First-principles data

DFT-r2SCAN gives IrF3 (R-3c) an electron effective mass m* of 3.50 m_e.